Computed values

Crystal, Space group, Method, "Unscreened plasma frequency (r2SCAN, spin-orbit corrected where applicable) [eV]"
Sc4Sb3Se, "Cmmm, no. 65", "the bands' velocities (r2SCAN, with PBEsol's spin-orbit correction)", 3.46